Simulation summary

According to r²SCAN, AgCd2Mg (space group Pmmn) has a ⟨q_Bader⟩(Mg) of 1.54 e, a ⟨q_Bader⟩(Ag) of -0.78 e and a ⟨q_Bader⟩(Cd) of -0.38 e.

According to r2SCAN+rVV10, HgTe4V2 (space group C2/m) has a ⟨q_Bader⟩(Hg) of 0.15 e, a ⟨q_Bader⟩(V) of 1.12 e and a ⟨q_Bader⟩(Te) of -0.60 e.

At the r2SCAN+rVV10 level, InMnTe3Ti (space group P2_1/m) shows a ⟨q_Bader⟩(Mn) of 0.81 e, a ⟨q_Bader⟩(In) of 0.57 e, a ⟨q_Bader⟩(Ti) of 1.42 e and a ⟨q_Bader⟩(Te) of -0.93 e.

At the r²SCAN level, Ba2Au4Sn3Bi (space group P-4m2) shows a ⟨q_Bader⟩(Ba) of 1.34 e, a ⟨q_Bader⟩(Au) of -0.92 e, a ⟨q_Bader⟩(Sn) of 0.30 e and a ⟨q_Bader⟩(Bi) of 0.11 e.

At the r²SCAN level, As4Hf2Ni3PdTi (space group Pm) shows a ⟨q_Bader⟩(Hf) of 1.67 e, a ⟨q_Bader⟩(Ti) of 1.43 e, a ⟨q_Bader⟩(Ni) of -0.17 e, a ⟨q_Bader⟩(Pd) of -0.62 e and a ⟨q_Bader⟩(As) of -0.91 e.

At the r2SCAN+rVV10 level, C10H4S4 (space group C2221) shows a ⟨q_Bader⟩(C) of -0.16 e, a ⟨q_Bader⟩(H) of 0.10 e and a ⟨q_Bader⟩(S) of 0.30 e.

At the r²SCAN level, Au6LaSr2 (space group P6/mmm) shows a ⟨q_Bader⟩(Sr) of 1.46 e, a ⟨q_Bader⟩(La) of 1.70 e and a ⟨q_Bader⟩(Au) of -0.77 e.

At the r²SCAN level, Ca7Co4Sn13 (space group P4/m) shows a ⟨q_Bader⟩(Ca) of 1.36 e, a ⟨q_Bader⟩(Co) of -0.58 e and a ⟨q_Bader⟩(Sn) of -0.55 e.

At the r²SCAN level, Ni2Se2Tl (space group I4/mmm) shows a ⟨q_Bader⟩(Tl) of 0.55 e, a ⟨q_Bader⟩(Ni) of 0.36 e and a ⟨q_Bader⟩(Se) of -0.64 e.

At the r²SCAN level, AlBa2In4Mg3 (space group P-4m2) shows a ⟨q_Bader⟩(Ba) of 1.18 e, a ⟨q_Bader⟩(Mg) of 1.29 e, a ⟨q_Bader⟩(In) of -1.58 e and a ⟨q_Bader⟩(Al) of 0.06 e.

According to r²SCAN, NiAs-type IrSn has a ⟨q_Bader⟩(Ir) of -0.92 e and a ⟨q_Bader⟩(Sn) of 0.92 e.

At the r²SCAN level, Ag4PtY5 (space group P4/mmm) shows a ⟨q_Bader⟩(Y) of 1.63 e, a ⟨q_Bader⟩(Pt) of -2.01 e and a ⟨q_Bader⟩(Ag) of -1.53 e.

At the r²SCAN level, CoPd2Y6 (space group P2_1/c) shows a ⟨q_Bader⟩(Y) of 1.20 e, a ⟨q_Bader⟩(Co) of -2.30 e and a ⟨q_Bader⟩(Pd) of -2.46 e.

At the r²SCAN level, Ga3Pt4Zn4 (space group Immm) shows a ⟨q_Bader⟩(Pt) of -1.01 e, a ⟨q_Bader⟩(Zn) of 0.48 e and a ⟨q_Bader⟩(Ga) of 0.70 e.

According to r2SCAN+rVV10, Bi5SSr8 (space group I-4) has a ⟨q_Bader⟩(Sr) of 1.37 e, a ⟨q_Bader⟩(Bi) of -1.87 e and a ⟨q_Bader⟩(S) of -1.59 e.

At the r²SCAN level, Au6Sn2Zn (space group Cmmm) shows a ⟨q_Bader⟩(Au) of -0.37 e, a ⟨q_Bader⟩(Zn) of 0.66 e and a ⟨q_Bader⟩(Sn) of 0.79 e.

According to r2SCAN+rVV10, As2SnTe4 (space group R-3m) has a ⟨q_Bader⟩(Sn) of 0.67 e, a ⟨q_Bader⟩(As) of 0.20 e and a ⟨q_Bader⟩(Te) of -0.27 e.

According to r2SCAN+U, CoMg6O8 (space group Fm-3m) has a ⟨q_Bader⟩(Mg) of 1.75 e, a ⟨q_Bader⟩(Co) of 1.63 e and a ⟨q_Bader⟩(O) of -1.51 e.

At the r²SCAN level, NdO8RbW2 (space group C2/c) shows a ⟨q_Bader⟩(Rb) of 0.88 e, a ⟨q_Bader⟩(Nd) of 2.31 e, a ⟨q_Bader⟩(W) of 3.07 e and a ⟨q_Bader⟩(O) of -1.17 e.

According to r²SCAN, AuPuRh2 (space group P4/mmm) has a ⟨q_Bader⟩(Pu) of 1.41 e, a ⟨q_Bader⟩(Rh) of -0.40 e and a ⟨q_Bader⟩(Au) of -0.61 e.

At the r2SCAN+rVV10 level, Br7Cs3Ti (space group P4/mbm) shows a ⟨q_Bader⟩(Cs) of 0.86 e, a ⟨q_Bader⟩(Ti) of 1.95 e and a ⟨q_Bader⟩(Br) of -0.65 e.

At the r2SCAN+rVV10 level, Br6HfInTl (space group P-31c) shows a ⟨q_Bader⟩(Tl) of 0.73 e, a ⟨q_Bader⟩(In) of 0.78 e, a ⟨q_Bader⟩(Hf) of 2.31 e and a ⟨q_Bader⟩(Br) of -0.64 e.

At the r²SCAN level, La6MgSi2 (space group Immm) shows a ⟨q_Bader⟩(La) of 0.74 e, a ⟨q_Bader⟩(Mg) of -0.92 e and a ⟨q_Bader⟩(Si) of -1.76 e.

At the r²SCAN level, Pd9Zn2Bi (space group P4/mmm) shows a ⟨q_Bader⟩(Pd) of -0.21 e, a ⟨q_Bader⟩(Zn) of 0.57 e and a ⟨q_Bader⟩(Bi) of 0.72 e.